DFT results

C₁₀H₁₀CuN₂O₆P₂ [#2] by r²SCAN+rVV10 -> energy above the ground-state hull 215 meV atom⁻¹, crystal binding energy relative to isolated atoms 5.04 eV per atom, density 1.99 g/cm³
PbLa₃VO₈ [#63] by r²SCAN -> energy above the ground-state hull 0.0 meV atom⁻¹, crystal binding energy relative to isolated atoms 6.39 eV per atom, density 6.38 g/cm³, spin-orbit-corrected formation energy per atom -3.140 eV per atom
TlAgTiBr₆ [#149] by r²SCAN+rVV10 -> energy above the ground-state hull 66 meV atom⁻¹, crystal binding energy relative to isolated atoms 3.16 eV per atom, density 4.89 g/cm³, spin-orbit-corrected formation energy per atom -0.987 eV per atom
RbHSeO₄ [#19] by r²SCAN -> energy above the ground-state hull 0.0 meV atom⁻¹, crystal binding energy relative to isolated atoms 3.62 eV per atom, density 3.40 g/cm³ [experiment: RbHSeO4 (III, triclinic, P1): density 3.38 g/cm³ (298 K, X-ray)]
Rb2NbOCl5 [I4mm] by r²SCAN+rVV10 -> energy above the ground-state hull 0.0 meV atom⁻¹, crystal binding energy relative to isolated atoms 4.14 eV per atom, density 3.19 g/cm³
CsHgIrF₆ [#149] by r²SCAN -> energy above the ground-state hull 55 meV atom⁻¹, crystal binding energy relative to isolated atoms 3.44 eV per atom, density 5.61 g/cm³, spin-orbit-corrected formation energy per atom -1.945 eV per atom
BiAsS₃ [#62] by r²SCAN+rVV10 -> energy above the ground-state hull 45 meV atom⁻¹, crystal binding energy relative to isolated atoms 3.24 eV per atom, density 5.09 g/cm³, spin-orbit-corrected formation energy per atom -0.202 eV per atom
Pb2CuUSe5 [Cmc21] by r²SCAN+rVV10 -> energy above the ground-state hull 22 meV atom⁻¹, crystal binding energy relative to isolated atoms 4.16 eV per atom, density 7.83 g/cm³, spin-orbit-corrected formation energy per atom -0.807 eV per atom
ZnS₂O₆F₂ [#147] by r²SCAN+rVV10 -> energy above the ground-state hull 0.0 meV atom⁻¹, crystal binding energy relative to isolated atoms 4.12 eV per atom, density 3.10 g/cm³
LiYCoF₆ [#102] by r²SCAN+U -> energy above the ground-state hull 82 meV atom⁻¹, density 3.90 g/cm³
MgCd2TeO6 [P21/c] by r²SCAN -> energy above the ground-state hull 0.0 meV atom⁻¹, crystal binding energy relative to isolated atoms 3.98 eV per atom, density 6.84 g/cm³, spin-orbit-corrected formation energy per atom -1.651 eV per atom
C₁₂H₁₈Cl₄N₂ [#2] by r²SCAN+rVV10 -> energy above the ground-state hull 198 meV atom⁻¹, crystal binding energy relative to isolated atoms 4.33 eV per atom, density 1.48 g/cm³
C₁₅H₁₈BrNO₄S [#4] by r²SCAN+rVV10 -> energy above the ground-state hull 194 meV atom⁻¹, crystal binding energy relative to isolated atoms 4.73 eV per atom, density 1.62 g/cm³
CsRbSbF5 [Cmcm] by r²SCAN -> energy above the ground-state hull 8 meV atom⁻¹, crystal binding energy relative to isolated atoms 3.87 eV per atom, density 4.44 g/cm³, spin-orbit-corrected formation energy per atom -2.820 eV per atom
Ca₃Cu₂O₄F₂ [#139] by r²SCAN+U -> energy above the ground-state hull 69 meV atom⁻¹, density 4.28 g/cm³
W₂MoSe₆ [#156] by r²SCAN+rVV10 -> energy above the ground-state hull 11 meV atom⁻¹, crystal binding energy relative to isolated atoms 4.99 eV per atom, density 8.13 g/cm³, spin-orbit-corrected formation energy per atom -0.635 eV per atom
K₂Sn₂S₅ [#15] by r²SCAN+rVV10 -> energy above the ground-state hull 0.0 meV atom⁻¹, crystal binding energy relative to isolated atoms 3.62 eV per atom, density 3.36 g/cm³, spin-orbit-corrected formation energy per atom -0.930 eV per atom [experiment: density 3.33 g/cm³ (monoclinic, calculated from the measured cell, X-ray)]
FrFeCr₂O₈ [#147] by r²SCAN+U -> energy above the ground-state hull 0.0 meV atom⁻¹, density 4.10 g/cm³, spin-orbit-corrected formation energy per atom -1.802 eV per atom
CsCaTbBr₆ [#163] by r²SCAN+rVV10 (remark: 4f levels left out) -> energy above the ground-state hull 34 meV atom⁻¹, density 3.72 g/cm³
Cs₂RbNpO₅ [#71] by r²SCAN -> energy above the ground-state hull 5 meV atom⁻¹, crystal binding energy relative to isolated atoms 4.68 eV per atom, density 5.72 g/cm³, spin-orbit-corrected formation energy per atom -2.425 eV per atom
BaCeAg₂Cl₈ [#2] by r²SCAN+rVV10 -> energy above the ground-state hull 70 meV atom⁻¹, crystal binding energy relative to isolated atoms 3.83 eV per atom, density 4.07 g/cm³
In₂WO₆ [#58] by r²SCAN -> energy above the ground-state hull 84 meV atom⁻¹, crystal binding energy relative to isolated atoms 5.29 eV per atom, density 7.05 g/cm³, spin-orbit-corrected formation energy per atom -1.966 eV per atom
CaCd2TeO6 [P21/c] by r²SCAN -> energy above the ground-state hull 3 meV atom⁻¹, crystal binding energy relative to isolated atoms 4.10 eV per atom, density 6.37 g/cm³, spin-orbit-corrected formation energy per atom -1.739 eV per atom
Cs2Pb2UTe6 [C2/m] by r²SCAN+rVV10 -> energy above the ground-state hull 97 meV atom⁻¹, crystal binding energy relative to isolated atoms 3.40 eV per atom, density 5.89 g/cm³, spin-orbit-corrected formation energy per atom -0.774 eV per atom
C₁₇H₁₅N₃ [#2] by r²SCAN+rVV10 -> energy above the ground-state hull 178 meV atom⁻¹, crystal binding energy relative to isolated atoms 5.16 eV per atom, density 1.40 g/cm³
Tl3Bi2InTe6 [C2/m] by r²SCAN+rVV10 -> energy above the ground-state hull 28 meV atom⁻¹, crystal binding energy relative to isolated atoms 2.85 eV per atom, density 7.82 g/cm³, spin-orbit-corrected formation energy per atom -0.296 eV per atom
PtGeS [#198] by r²SCAN -> energy above the ground-state hull 18 meV atom⁻¹, crystal binding energy relative to isolated atoms 4.83 eV per atom, density 9.69 g/cm³, spin-orbit-corrected formation energy per atom -0.648 eV per atom
HfZr₂Ni₄Bi₄ [#121] by r²SCAN -> energy above the ground-state hull 0.0 meV atom⁻¹, crystal binding energy relative to isolated atoms 4.55 eV per atom, density 10.14 g/cm³, spin-orbit-corrected formation energy per atom -0.373 eV per atom
YAcCr₂O₈ [#22] by r²SCAN+U -> energy above the ground-state hull 59 meV atom⁻¹, density 5.19 g/cm³, spin-orbit-corrected formation energy per atom -2.749 eV per atom
CaPa2S6 [P-31m] by r²SCAN+rVV10 -> energy above the ground-state hull 58 meV atom⁻¹, crystal binding energy relative to isolated atoms 5.70 eV per atom, density 4.76 g/cm³, spin-orbit-corrected formation energy per atom -1.893 eV per atom
RaReF₆ [#166] by r²SCAN -> energy above the ground-state hull 0.0 meV atom⁻¹, crystal binding energy relative to isolated atoms 4.88 eV per atom, density 6.94 g/cm³, spin-orbit-corrected formation energy per atom -3.088 eV per atom
RbPbTiCl6 [P1] by r²SCAN+U+rVV10 -> energy above the ground-state hull 23 meV atom⁻¹, density 3.87 g/cm³, spin-orbit-corrected formation energy per atom -1.787 eV per atom